First-principles data

crystal	space group	functional	result
InMgCsAs2	C2/m	AM05	conventional cell volume (Z = 4) 655.0 Å³
CdAg2GeTeSe3	Cm	MACE-MPA-0 (machine-learned potential)	unit cell volume 462.2 Å³; number of atoms in the cell 16
Sb2S3	R-3m	PBE+D3(BJ)	cell volume (hexagonal axes, 15 atoms) 354.1 Å³
HgO	F-43m	SevenNet-0+D3(BJ) (machine-learned potential)	unit cell volume 144.2 Å³; number of atoms in the cell 8
Pb3Se2Te	C2/c	PET-OMat-S (machine-learned potential)	unit cell volume 763.3 Å³; number of atoms in the cell 24
Ga3AsP2	Cc	PBEsol	volume of the conventional unit cell (24 atoms) 501.7 Å³
HfSrO3	Imma	PBEsol	volume of the conventional unit cell (20 atoms) 268.9 Å³; volume per atom 13.45 Å³
Mn2LiO4	Imma	r2SCAN+U	cell volume (28 atoms) 282.0 Å³; volume per atom 10.07 Å³
Ru6Si	P6_3/m	r2SCAN	unit-cell volume (Z = 2) 186.8 Å³
Ag2TiSeTe2	Cmc21	r2SCAN+SOC	volume of the conventional unit cell 704.1 Å³; number of atoms in the cell 24
PtNb2Se2S4	C2/m	r2SCAN+rVV10	unit cell volume (Z = 2) 365.0 Å³
Bi2LiTe4	R-3m	r2SCAN+rVV10	unit cell volume (hexagonal axes, 21 atoms) 653.7 Å³; volume per atom 31.13 Å³
Ag2Al2STeSe2	C2	r2SCAN	conventional cell volume (16 atoms) 401.8 Å³; volume per atom 25.11 Å³
AlIrTiCa	P4/nmm	PBEsol	volume of the unit cell 135.7 Å³; number of atoms in the cell 8
Li2Ge3Te2O13	P-3	r2SCAN	cell volume V 229.6 Å³; number of formula units Z 1
AuIn2SnBi	P3m1	r2SCAN	unit-cell volume (Z = 1) 137.0 Å³
TlSbCl4	P21/c	r2SCAN+rVV10	volume of the unit cell (Z = 4) 674.6 Å³
Hf2La2O7 pyrochlore	-	MACE-MPA-0 (machine-learned potential)	conventional cell volume (88 atoms) 1261 Å³
Y4P3Bi	Pm-3m	SOGGA	unit cell volume (Z = 1) 190.8 Å³
MgCd3B8	P6/mmm	OFR2	cell volume 128.6 Å³; number of atoms in the cell 12; volume per atom 10.72 Å³
Ti4Ge2SnPb	P2/m	MACE-MPA-0 (machine-learned potential)	unit-cell volume (Z = 1) 153.7 Å³
TiSi	Cmmm	PET-OMAD-S (machine-learned potential)	cell volume (Z = 2) 56.37 Å³; volume per atom 14.09 Å³
WReO6	P4/mmm	vdW-DF-cx	unit cell volume 108.3 Å³; number of formula units Z 1; volume per atom 13.53 Å³
Mn2SiO4	Fd-3m	r2SCAN	volume of the unit cell 580.7 Å³; number of atoms in the cell 56; volume per atom 10.37 Å³
Cu7Pt2	Immm	r2SCAN	cell volume V (Z = 2) 224.3 Å³
NbVO4	C2/m	PBEsol	volume of the conventional unit cell 297.8 Å³; number of formula units Z 4
AlGaCu2O4	P-3m1	PBE	volume of the conventional unit cell 86.73 Å³; number of formula units Z 1
VLuNO	P4/mmm	r2SCAN	cell volume (4 atoms) 46.94 Å³; volume per atom 11.73 Å³
K4S3Cl2	Cmc2_1	r2SCAN+rVV10	conventional cell volume (36 atoms) 1021 Å³; volume per atom 28.36 Å³
PbSr5Te6	P-31m	r2SCAN	conventional cell volume 453.7 Å³; number of atoms in the cell 12
WNbZr	Imma	PET-OMAD-S (machine-learned potential)	volume of the conventional unit cell 226.1 Å³; number of formula units Z 4
zircon (ZrSiO4)	-	r2SCAN+rVV10	unit cell volume (Z = 4) 261.1 Å³